First-principles data

| formula | space group | theory | result |
|---|---|---|---|
| MgGe3S2Se2 | R-3m | HISS | unit cell volume (hexagonal axes, Z = 3) 492.5 Å³ |
| In3NAs2 | I-4m2 | PET-MAD-S 1.6 (machine-learned potential) | cell volume (12 atoms) 281.1 Å³ |
| AuPbF8 | P-1 | HSE06 | volume of the unit cell 166.1 Å³; number of formula units Z 1 |
| Co3LiNaS4 | P3m1 | r2SCAN+rVV10 | conventional cell volume (9 atoms) 158.0 Å³; volume per atom 17.55 Å³ |
| Cs4CuAg3O4 | Fmm2 | r²SCAN | cell volume V 1270 Å³; number of atoms in the cell 48 |
| VMg3S4 | R-3m | r2SCAN+rVV10 | unit cell volume (hexagonal axes, 120 atoms) 2041 Å³ |
| HgLi3Se | P4/nmm | r2SCAN+rVV10 | unit-cell volume (10 atoms) 182.1 Å³ |
| Mg2B | R-3m | OFR2 | cell volume (hexagonal axes) 280.6 Å³; number of atoms in the cell 18 |
| Li2CdSnSe4 | Pna21 | r2SCAN+rVV10 | unit cell volume (32 atoms) 831.0 Å³ |
| V2SrSbO8 | C2/m | r2SCAN+U | cell volume V 359.8 Å³; number of atoms in the cell 24; volume per atom 14.99 Å³ |
| Pt5MgP | P4/mmm | TM | unit cell volume 104.8 Å³; number of formula units Z 1 |
| Zn2CuBaF8 | P-1 | r2SCAN+U | unit cell volume 173.5 Å³; number of formula units Z 1 |
| TiO2 | P4_2/nmc | r²SCAN | unit cell volume (Z = 2) 58.99 Å³ |
| Ti5C2N3 | C2/m | PET-OMat-S (machine-learned potential) | conventional cell volume 196.8 Å³; number of formula units Z 2 |
| La3MgO | Pm-3m | PET-OMAD-S (machine-learned potential) | volume of the conventional unit cell 132.2 Å³; number of atoms in the cell 5 |
| Hg6SeTe5 | P3m1 | PBEsol | unit cell volume (Z = 1) 402.9 Å³ |
| Bi3Ba5 | P6_3/mcm | r2SCAN+rVV10 | cell volume V (Z = 2) 705.9 Å³ |
| TaVAl | Imma | PBEsol | unit-cell volume (Z = 4) 181.5 Å³; volume per atom 15.12 Å³ |
| Al5GaN6 | P-6m2 | r²SCAN | unit cell volume (12 atoms) 119.3 Å³; volume per atom 9.944 Å³ |
| AlIn2GaN4 | Cm | PET-MAD-S 1.6+D3(BJ) (machine-learned potential) | volume of the unit cell 207.2 Å³; number of atoms in the cell 16 |
| Al5YN6 | P4/mmm | LDA | unit cell volume 113.2 Å³; number of atoms in the cell 12 |
| Al2GaN2Sb | P2_1 | N12 | unit cell volume 172.3 Å³; number of atoms in the cell 12 |
| GaEuGe | P6_3/mmc | SevenNet-0 (machine-learned potential) | volume of the conventional unit cell 285.7 Å³; number of formula units Z 4 |
| W2Cs3I9 | R3m | r2SCAN+rVV10 | unit cell volume (hexagonal axes, 42 atoms) 1728 Å³; volume per atom 41.14 Å³ |
| Sn2Pb2Se2STe | Pmm2 | r²SCAN | volume of the unit cell 233.1 Å³; number of formula units Z 1 |
| Al2GaScN4 | P-42m | MACE-MPA-0 (machine-learned potential) | conventional cell volume 94.75 Å³; number of formula units Z 1 |
| hexagonal perovskite Nb4Ba5O15 | - | optB88-vdW | volume of the conventional unit cell 347.3 Å³; number of atoms in the cell 24; volume per atom 14.47 Å³ |
| KBaSb | F-43m | HSE06 | conventional cell volume 560.1 Å³; number of formula units Z 4 |
| HgCaF4 | P4/mmm | PBEsol | unit cell volume (Z = 1) 82.97 Å³ |
| GaIn3Te4 | I-42m | LDA | cell volume 465.1 Å³; number of formula units Z 2 |
| SnCdAg2STe3 | Cm | r2SCAN+rVV10 | unit-cell volume (Z = 2) 491.2 Å³ |
| CrNaN2 | I-42d | r²SCAN | unit cell volume (Z = 4) 209.9 Å³; volume per atom 13.12 Å³ |